DFT results

At the r2SCAN level, Ta4Nb4Ru (space group I4/mmm) shows a highest phonon energy ħω_max of 28 meV.
At the r²SCAN+rVV10 level, Au2AsTe (space group Cm) shows a mean Bader atomic volume of gold of 22.5 Å^3, a mean Bader atomic volume of arsenic of 21.1 Å^3 and a mean Bader atomic volume of tellurium of 27.9 Å^3.
According to perturbation theory (r²SCAN), BiLiSe2 (space group R-3m) (temperature: 300, bands: hse06, carriers: holes, doping: 19) has a high-frequency dielectric constant used as input to AMSET of 10.6.
According to HSE06 + SOC, n-type carriers in HfCuYS4 (space group Imma) has a Seebeck coefficient α for a doping density of 1e+18/cm³ at 300 K of -344 μV K⁻¹, a Seebeck coefficient α for a doping density of 1e+19/cm³ at 300 K of -163 μV K⁻¹ and a Seebeck coefficient α for a doping density of 1e+20/cm³ at 300 K of -50 μV K⁻¹.
At the HSE06 level, Cs2TaF7 (space group C2/c) shows a calculated Eg (direct) of 7.73 eV, a calculated band gap with SOC of 7.68 eV and a calculated lowest direct bandgap including spin-orbit interaction of 7.68 eV.
At the r2SCAN level, YPt4Al (space group Cmmm) shows an interband contribution to ε2 at 3 eV of 9.7 and an interband contribution to ε2 at 5 eV of 7.7.
At the r²SCAN+SOC level, ZnAuBa (space group Cmcm) (remark: doubtful: it includes the strain energy of another functional's geometry) shows a formation energy of -0.6 eV per atom.
According to r2SCAN, Ga6AgPd2 (space group C2/m) has a real part of the dielectric function at 633 nm of -2.5 and an imaginary relative permittivity (2nk) at 633 nm of 28.
At the r2SCAN level, Y2InNpO8 (space group Cmmm) shows an E(VB) − E(VB−1) of 0.06 eV.
According to r2SCAN, Ag3Hf2 (space group P4/nmm) has a mean Bader atomic volume of hafnium of 16.6 Å^3 and a mean Bader atomic volume of silver of 20.1 Å^3.
At the r2SCAN level, delta′-dititanium nitride(110) (space group I41/amd) (terminated by a half layer of Ti2N over Ti2N) shows a work function of 3.2 eV.
According to r²SCAN+rVV10 shifted to the HSE06 gap, InGeF3 (space group Cm) has a refractive index along the b axis at 589 nm of 1.86, a RI at 589 nm (vibration direction 27° from a) of 1.91 and a refractive index at 589 nm at 24° to the c axis of 1.97.